Calculated properties

With r²SCAN, we obtain for Y2ZnAl3 (Fmmm) (remark: metallic, and in good metals electrons carry most of the heat) a Pugh's ratio B/G of 1.23, a v_l of 6.07 km s⁻¹, a shear sound velocity of 3.79 km s⁻¹, a Debye-averaged speed of sound of 4.17 km s⁻¹, a Debye temperature θ_D of 451 K and an amorphous limit of the lattice thermal conductivity of 1.0 W/mK. With r²SCAN, we obtain for Cu2ZnHfS4 (I-42m, No. 121) a Pugh's ratio B/G of 3.77, a v_l of 4.55 km s⁻¹, a shear sound velocity of 2.01 km s⁻¹, a Debye-averaged speed of sound of 2.27 km s⁻¹, a Debye temperature θ_D of 251 K and an amorphous limit of the lattice thermal conductivity of 0.65 W/mK. With r²SCAN, we obtain for Ti5Ge2Bi (I4/mcm) (remark: metallic, and in good metals electrons carry most of the heat) a Pugh's ratio B/G of 1.75, a v_l of 5.59 km s⁻¹, a shear sound velocity of 3.19 km s⁻¹, a Debye-averaged speed of sound of 3.54 km s⁻¹, a Debye temperature θ_D of 407 K and an amorphous limit of the lattice thermal conductivity of 0.99 W/mK. With r2SCAN+U, we obtain for Bi2NiPdO6 (P21/c, No. 14) a Pugh's ratio B/G of 1.88, a v_l of 4.55 km s⁻¹, a shear sound velocity of 2.54 km s⁻¹, a Debye-averaged speed of sound of 2.83 km s⁻¹, a Debye temperature θ_D of 365 K and an amorphous limit of the lattice thermal conductivity of 1.0 W/mK.